DFT results

RPA@PBEsol predicts that SrRhFeB2 (space group I-4m2) (remark: doubtful: it includes the strain energy of another functional's geometry) has a formation energy per atom of -0.3 eV/atom.
hybrid DFT (HSE06) predicts that the Au-Sn-In compound AuSn2In (space group P4/mmm) (remark: doubtful: it includes the strain energy of another functional's geometry) has a formation energy per atom of 0.1 eV/atom.
WC predicts that Al3As2Bi (space group P3m1) (on the lattice of Al3As2Sb) (remark: doubtful: the gap is so narrow that the bands may be crossed or inverted) has a computed smallest valence-to-conduction band gap at the same k-point of 0.027 eV.
r2SCAN+U predicts that Cu9(PO4)8 (space group P-1) has an elastic shear modulus of 34 GPa and a Young's modulus of elasticity of 83 GPa.
DFT (PBEsol) predicts that Mo3PtB4 (space group Pmmm) (remark: doubtful: two programs disagree under PBEsol) has an extinction coefficient at 589 nm of 3.673 and an extinction coefficient at 193 nm of 2.184.
DFT (r2SCAN) predicts that BaC8 (barium carbide) (space group Fddd) (remark: metallic, and in good metals electrons carry most of the heat) has a ratio of bulk modulus to shear modulus of 1.57, a longitudinal speed of sound of 8.67 km s⁻¹, a S-wave velocity V_S of 5.08 km s⁻¹, a mean sound velocity v_m of 5.64 km s⁻¹, a Debye temperature of 727 K and a minimum phonon thermal conductivity of 2.0 W/(m K).
DFT (r2SCAN) predicts that CdAlGeN3 (space group P21) has a m_h* (harmonic average over directions) of 1.103 mₑ and a maximum zone-centre vibrational frequency of the computational cell of 818.7 cm^-1.
hybrid DFT (HSE06) predicts that a random alloy of Hf0.619Mo0.381S2 (space group P-3m1) has a computed band gap of 0.3 eV.
r2SCAN with spin–orbit coupling gives gamma-B an intrinsic a-axis conductivity normalised by the relaxation time τ at 900 K of 0.00045 ×10¹⁸ per Ω m s, an undoped electrical conductivity over relaxation time along the b axis at 900 K of 0.00048 ×10¹⁸ per Ω m s and a σ_c/τ (undoped, 900 K) of 0.0017 ×10¹⁸ per Ω m s.
DFT (r2SCAN) predicts that the Sr-Mg-Zn-Al compound SrMgZn2Al2 (space group P-3m1) has a Sr-4d N(E_F) per eV per Sr atom of 0.61, a Zn-3d N(E_F) per eV per Zn atom of 0.011 and an Al-3p N(E_F) per eV per Al atom of 0.47.
DFT (r2SCAN) predicts that bixbyite In2O3 has a net magnetization of 0.0 μ_B/atom.
r2SCAN with spin–orbit coupling gives electrons in åkermanite (Ca2MgSi2O7) a max. power factor/τ (T = 300 K) of 2.9 ×10¹⁰ W/(m K² s), a max. power factor/τ (T = 600 K) of 8.0 ×10¹⁰ W/(m K² s) and a max. power factor/τ (T = 900 K) of 14 ×10¹⁰ W/(m K² s).
DFT (r2SCAN) gives Rb2PbO3 (rubidium lead oxide) (space group Pnma) a hole eff. mass (a direction) of 4.5 mₑ, a hole mass along the b-axis of 20 mₑ and a hole effective mass along c of 42 mₑ.
DFT (r2SCAN) predicts that the Ti-Pt-Zn compound Ti6PtZn (space group Pm-3) has an elastic constant C11 of 237 GPa, an elastic constant C12 of 88.8 GPa and an elastic constant C44 of 49.9 GPa.
HSE06+D3 gives C4BiSbO6 (space group Cm) an atomic volume of 14 Å³/atom.
DFT (r2SCAN) predicts that TiTaNb2 (space group F-43m) has a compression modulus of 154 GPa.
DFT (r2SCAN) predicts that Sc substituting for Ta (site 1 of 4) in Ta5Nb2MoC8 (space group C2/m) (1 in 10) (remark: doubtful) has a ΔE_sub of -1.1 eV.
DFT (r2SCAN) gives Ir3RuTe8 (iridium ruthenium telluride) (space group R-3) a formation energy per atom of -0.3 eV/atom.
DFT (r2SCAN) predicts that ScCu9Ga2 (space group R-3m) has a Sc-3d N(E_F) per eV per Sc atom of 1.23, a Cu-3d N(E_F) per eV per Cu atom of 0.14, a Ga-4s N(E_F) per eV per Ga atom of 0.081 and a Ga-4p N(E_F) per eV per Ga atom of 0.52.
r2SCAN+U+rVV10 gives KCoVCl6 (potassium cobalt vanadium chloride) (space group C2) a Co local moment of 2.67 μB and a V local moment of -1.75 μB.
DFT (r2SCAN) predicts that La2FeGa2Ge4 (space group I4/mmm) has a La-5d N(E_F) per eV per La atom of 0.34, a La-4f N(E_F) per eV per La atom of 0.16, a Fe-3d N(E_F) per eV per Fe atom of 1.19, a Ga-4s N(E_F) per eV per Ga atom of 0.055, a Ga-4p N(E_F) per eV per Ga atom of 0.18 and a Ge-4s N(E_F) per eV per Ge atom of 0.046.
DFT (r2SCAN) predicts that the Sr-Rh-Sn compound SrRh2Sn (space group P63/mmc) has a R(450 nm) of 50 %, a R(550 nm) of 45 %, a R(633 nm) of 51 % and a R(650 nm) of 52 %.
r2SCAN+rVV10 with HSE06 band edges predicts that orthorhombic Sb2Se3(100) contacted by C15 MgCu2(110) (remark: this method failed a lab check: a barrier's change between two metals on one substrate) has an n-type Schottky barrier height of 0.49 eV and a p-type Schottky barrier height of 0.85 eV.
r2SCAN with HSE06 band edges gives a vacancy on the germanium sublattice in ZnGa2GeN4 (space group I-42m) (in equilibrium with the host's decomposition products) (remark: further charges may be stable) a charge-state +4 formation energy (E_F at the VB maximum) of 3.74 eV, a charge-state +3 formation energy (E_F at the VB maximum) of 4.19 eV, a charge-state +2 formation energy (E_F at the VB maximum) of 4.81 eV, a charge-state +1 formation energy (E_F at the VB maximum) of 5.93 eV, a charge-state 0 formation energy (E_F at the VB maximum) of 7.62 eV and a charge-state -1 formation energy (E_F at the VB maximum) of 9.65 eV.
r2SCAN+rVV10 predicts that K2Cu2CrTe4 (potassium copper chromium telluride) (space group C2/m) has a magnitude of the Cr spin magnetic moment with spin-orbit coupling of 3.19 μB.
DFT (r2SCAN) gives the Hf-V-Pd compound HfV2Pd9 (space group P4/mmm) an avg. Bader charge (Hf) of 1.85 e, an avg. Bader charge (V) of 1.26 e and an avg. Bader charge (Pd) of -0.49 e.
r2SCAN+rVV10 with HSE06 band edges predicts that Pmn21 Ag3PS4(010) on P-3m1 Tm2O2S(0001) (remark: 4f levels left out) has a valence band offset E_v(Ag3PS4) − E_v(Tm2O2S) of 0.49 eV and a conduction band offset E_c(Ag3PS4) − E_c(Tm2O2S) of -1.35 eV.
r2SCAN+SOC predicts that lead replacing magnesium in Mg-Zr-Rh compound MgZrRh (space group P4/nmm) (1 out of 18) has a density of states within about 0.4 eV of the Fermi energy of 0.567 states/eV per atom.
DFT (r2SCAN) gives orthorhombic perovskite TbScO3 (at T = 600 K) a frequency below which phonons contribute 50% of κ_L in 100 nm grains of 71 cm^-1 and a frequency below which phonons contribute 90% of κ_L in 100 nm grains of 368 cm^-1.
DFT (r2SCAN) gives FeNi5Pt2 (space group I4/mmm) an avg. Bader charge (Fe) of 0.53 e, an avg. Bader charge (Ni) of 0.06 e and an avg. Bader charge (Pt) of -0.41 e.
DFT (r2SCAN) gives Sr3Cu2Si3 (strontium copper silicide) (space group Cmcm) a L* (CIELAB colour) of 73, a CIELAB a* of -4, a yellowness (b*) of 8 and a CIE 1976 a,b chroma of 8.
DFT (r2SCAN) gives a (001)-oriented surface of Hf-Zn-Ga compound Hf4ZnGa11 (space group P4mm) a surface energy of 1.3 J/m^2.